DFT results

DFT (PBEsol) gives ordered NbVSi₂As₁.₅P₀.₅ (space group I4mm) a unit cell volume of 352.4 Å³, a number of atoms in the cell of 24 and a volume per atom of 14.68 Å³. AM05 gives Cu₂TeS (space group Cmc2₁) a unit cell volume of 317.4 Å³, a number of formula units Z of 4 and a volume per atom of 19.84 Å³.